Computed values

We ran r2SCAN+rVV10, from the optical spectrum on Mg5InAs [P4/mmm] and found that its Drude plasma frequency is 5.44 eV. When CaY5P2S4 [C2/m] is calculated with r2SCAN, from the optical spectrum, the Drude plasma frequency is 4.60 eV. We ran r2SCAN, from the optical spectrum on Ti2Ge [P63/mmc] and found that its Drude plasma frequency is 1.69 eV.